First-principles data

1. Mg3CrTa3N8 [R-3m]: DFT (r2SCAN) paramagnetic Curie–Weiss temperature -136 K
2. InCrF4 [C2/m, #12], at T = 300 K: r2SCAN+U+rVV10 median phonon group velocity (heat-carrying modes, κ_max direction) 3.2 km s⁻¹, median lifetime of the phonons responsible for heat conduction along the easiest heat-flow direction 0.93 ps
3. YSc2P3 [Immm]: DFT (r2SCAN) EFG tensor eigenvalue V_zz for Y -2.13 ×10²¹ V/m², (V_xx − V_yy)/V_zz at the Y site 0.06, EFG tensor eigenvalue V_zz for Sc 0.81 ×10²¹ V/m², (V_xx − V_yy)/V_zz at the Sc site 0.00, absolute value of the nuclear quadrupole coupling constant of scandium 4.31 MHz, highest ν_NQR(Sc) 0.924 MHz
4. K2CaMgSb2 [P-4m2, #115]: r2SCAN+rVV10 convex hull distance ΔE_hull 12 meV atom⁻¹, E_coh 2.76 eV/atom, ρ 3.09 g/cc, E_form (SOC) -0.852 eV/atom
5. ordered Sn0.125Ge0.25Si0.625 [Pmm2, #25]: GFN1-xTB (tight binding) lowest Γ-point phonon frequency excluding acoustic modes (imaginary reported as negative) 45.86 cm⁻¹
6. aluminum nitride, B_Al: hybrid DFT (HSE06) total magnetic moment in charge state +1 1 μB, total magnetic moment in charge state 0 0 μB
7. Hf2Hg [I4/mmm, #139]: DFT (r2SCAN) lightness in the CIE L*a*b* color space 75, a* 1, CIELAB b* -4, metric chroma C*_ab 4
8. NaBrF2 [P63/mmc, #194]: PET-MAD-S 1.6 (machine-learned potential) (remark: without LO-TO splitting) highest Γ-point phonon frequency 507 cm⁻¹